r2SCAN meta-GGA predicts that NbV4B6 (Cmmm, orthorhombic) has an elastic stiffness constant C44 of 229 GPa, an elastic stiffness constant C55 of 289 GPa and an elastic stiffness constant C66 of 224 GPa.
r2SCAN meta-GGA gives AgAu5Zn (P4/mmm) an elastic stiffness constant C11 of 142 GPa, an elastic stiffness constant C12 of 122 GPa, an elastic stiffness constant C13 of 116 GPa, an elastic stiffness constant C33 of 130 GPa, an elastic stiffness constant C44 of 32.3 GPa and an elastic stiffness constant C66 of 13.0 GPa.
r2SCAN meta-GGA predicts that Y4MgRu3 (P4/mmm, tetragonal) has an elastic stiffness constant C11 of 146 GPa, an elastic stiffness constant C12 of 79.0 GPa, an elastic stiffness constant C13 of 61.1 GPa, an elastic stiffness constant C33 of 145 GPa, an elastic stiffness constant C44 of 38.9 GPa and an elastic stiffness constant C66 of 56.3 GPa.
r2SCAN+rVV10 predicts that Ba5SeS4 (Immm, orthorhombic) has an elastic stiffness constant C44 of 18.0 GPa, an elastic stiffness constant C55 of 43.5 GPa and an elastic stiffness constant C66 of 18.0 GPa.
r2SCAN+rVV10 gives C16H12NiO12 (P-1, triclinic) an elastic stiffness constant C24 of 7.0 GPa, an elastic stiffness constant C25 of -3.7 GPa, an elastic stiffness constant C26 of 8.2 GPa, an elastic stiffness constant C34 of 0.9 GPa, an elastic stiffness constant C35 of -51.4 GPa and an elastic stiffness constant C36 of 5.3 GPa.
r2SCAN meta-GGA predicts that Mn2ZrAl (Fm-3m, cubic) has an elastic stiffness constant C11 of 119 GPa, an elastic stiffness constant C12 of 69.3 GPa and an elastic stiffness constant C44 of 78.5 GPa.
r2SCAN meta-GGA gives ZnS (P3m1, trigonal) an elastic stiffness constant C11 of 129 GPa, an elastic stiffness constant C12 of 59.8 GPa, an elastic stiffness constant C13 of 45.2 GPa, an elastic stiffness constant C33 of 149 GPa, an elastic stiffness constant C44 of 30.2 GPa and an elastic stiffness constant C14 of 0.0 GPa.
r2SCAN meta-GGA predicts that Ag4ZnPd3O8 (C2/m, monoclinic) has an elastic stiffness constant C55 of 9.7 GPa and an elastic stiffness constant C66 of 34.7 GPa.
r2SCAN meta-GGA gives Y7Ir2S2 (Imm2, orthorhombic) an elastic stiffness constant C11 of 134 GPa, an elastic stiffness constant C12 of 59.8 GPa, an elastic stiffness constant C13 of 60.1 GPa, an elastic stiffness constant C22 of 130 GPa, an elastic stiffness constant C23 of 42.4 GPa and an elastic stiffness constant C33 of 92.6 GPa.
r2SCAN meta-GGA predicts that NbVPd4 (Pmmm, orthorhombic) has an elastic stiffness constant C44 of 112 GPa, an elastic stiffness constant C55 of 45.8 GPa and an elastic stiffness constant C66 of 113 GPa.
r2SCAN+U and HSE06 predicts that Mg2FeRuO6 (R3, rhombohedral) has an elastic stiffness constant C11 of 316 GPa, an elastic stiffness constant C12 of 131 GPa, an elastic stiffness constant C13 of 117 GPa, an elastic stiffness constant C33 of 280 GPa, an elastic stiffness constant C44 of 88.9 GPa and an elastic stiffness constant C14 of 9.7 GPa.
r2SCAN meta-GGA gives Ca5Au2Cd (I4/mcm, tetragonal) an elastic stiffness constant C11 of 54.2 GPa, an elastic stiffness constant C12 of 27.9 GPa, an elastic stiffness constant C13 of 26.6 GPa, an elastic stiffness constant C33 of 45.6 GPa, an elastic stiffness constant C44 of 19.0 GPa and an elastic stiffness constant C66 of 20.6 GPa.
r2SCAN+U+rVV10 gives NaMo6Cl13 (P-1, triclinic) an elastic stiffness constant C44 of 13.1 GPa, an elastic stiffness constant C55 of 11.3 GPa, an elastic stiffness constant C66 of 10.7 GPa, an elastic stiffness constant C14 of -1.7 GPa, an elastic stiffness constant C15 of 0.0 GPa and an elastic stiffness constant C16 of -0.6 GPa.
r2SCAN+rVV10 gives C12H10N4 (P2_1/c, monoclinic) an elastic stiffness constant C44 of 7.7 GPa, an elastic stiffness constant C55 of 3.9 GPa, an elastic stiffness constant C66 of 5.1 GPa, an elastic stiffness constant C15 of 0.6 GPa, an elastic stiffness constant C25 of 1.7 GPa and an elastic stiffness constant C35 of 8.4 GPa.
r2SCAN meta-GGA predicts that tetragonal CsN3 (I4/mcm, tetragonal) has an elastic stiffness constant C11 of 27.0 GPa, an elastic stiffness constant C12 of 14.4 GPa, an elastic stiffness constant C13 of 12.5 GPa, an elastic stiffness constant C33 of 27.7 GPa, an elastic stiffness constant C44 of 4.9 GPa and an elastic stiffness constant C66 of 8.5 GPa.
r2SCAN+rVV10 predicts that NaNpH2Cl8 (P-1, triclinic) has an elastic stiffness constant C24 of 2.6 GPa, an elastic stiffness constant C25 of 0.2 GPa, an elastic stiffness constant C26 of 1.5 GPa, an elastic stiffness constant C34 of -0.6 GPa, an elastic stiffness constant C35 of -0.9 GPa and an elastic stiffness constant C36 of 1.1 GPa.
r2SCAN meta-GGA gives La5YN6 (C2/m, monoclinic) an elastic stiffness constant C11 of 239 GPa, an elastic stiffness constant C12 of 85.1 GPa, an elastic stiffness constant C13 of 81.2 GPa, an elastic stiffness constant C22 of 236 GPa, an elastic stiffness constant C23 of 81.7 GPa and an elastic stiffness constant C33 of 241 GPa.
r2SCAN+rVV10 predicts that Hg2PCl2 (C2/m, monoclinic) has an elastic stiffness constant C44 of 8.1 GPa, an elastic stiffness constant C55 of 19.9 GPa, an elastic stiffness constant C66 of 29.3 GPa, an elastic stiffness constant C15 of -7.2 GPa, an elastic stiffness constant C25 of -10.1 GPa and an elastic stiffness constant C35 of 0.3 GPa.
r2SCAN meta-GGA gives FePt2Au (R-3m, rhombohedral) an elastic stiffness constant C11 of 312 GPa, an elastic stiffness constant C12 of 155 GPa, an elastic stiffness constant C13 of 150 GPa, an elastic stiffness constant C33 of 258 GPa, an elastic stiffness constant C44 of 30.9 GPa and an elastic stiffness constant C14 of 10.3 GPa.
r2SCAN meta-GGA predicts that Sr4Ca (C2/m, monoclinic) has an elastic stiffness constant C44 of 8.6 GPa, an elastic stiffness constant C55 of 5.6 GPa, an elastic stiffness constant C66 of 3.7 GPa, an elastic stiffness constant C15 of 1.3 GPa, an elastic stiffness constant C25 of 2.9 GPa and an elastic stiffness constant C35 of -3.5 GPa.
r2SCAN meta-GGA gives La2PdCu4Ge3 (P-4m2, tetragonal) an elastic stiffness constant C11 of 169 GPa, an elastic stiffness constant C12 of 56.5 GPa, an elastic stiffness constant C13 of 88.1 GPa, an elastic stiffness constant C33 of 150 GPa, an elastic stiffness constant C44 of 39.8 GPa and an elastic stiffness constant C66 of 33.4 GPa.
r2SCAN+rVV10 gives LiC3O3N3H3Cl (R3m, rhombohedral) an elastic stiffness constant C11 of 90.4 GPa, an elastic stiffness constant C12 of 60.6 GPa, an elastic stiffness constant C13 of 7.0 GPa, an elastic stiffness constant C33 of 31.2 GPa, an elastic stiffness constant C44 of 0.0 GPa and an elastic stiffness constant C14 of -2.0 GPa.
r2SCAN+rVV10 gives Ba3Bi2O (Pbam, orthorhombic) an elastic stiffness constant C11 of 53.1 GPa, an elastic stiffness constant C12 of 19.0 GPa, an elastic stiffness constant C13 of 23.4 GPa, an elastic stiffness constant C22 of 50.0 GPa, an elastic stiffness constant C23 of 22.1 GPa and an elastic stiffness constant C33 of 62.4 GPa.
r2SCAN+U predicts that Co2GeF8 (P-1) has an elastic stiffness constant C24 of -1.5 GPa, an elastic stiffness constant C25 of 9.4 GPa, an elastic stiffness constant C26 of 11.1 GPa, an elastic stiffness constant C34 of -32.9 GPa, an elastic stiffness constant C35 of 1.7 GPa and an elastic stiffness constant C36 of 7.3 GPa.